Formula; Space group; Functional; Result
hexagonal CdHOBr; P63mc; r²SCAN; "unit cell volume (Z = 2) 131.5 Å³; volume per atom 16.43 Å³"
trigonal Mg2PbP2; P-3m1; r²SCAN+rVV10; unit-cell volume (5 atoms) 112.6 Å³
trigonal CrPCl; P3m1; rev-vdW-DF2; "unit cell volume 56.77 Å³; number of formula units Z 1"
orthorhombic HgInGaSe4; Aem2; MACE-MPA-0 (machine-learned potential); unit cell volume (28 atoms) 807.7 Å³